Simulation summary

hexagonal perovskite barium nickelate
functional: r²SCAN+U shifted to the HSE06 gap
long-wavelength refractive index: 2.35
ε_inf: 5.53
n at 589 nm: 2.51
long-wavelength birefringence: 0.257
optical anisotropy Δn (589 nm): 0.316
Abbe's number: 10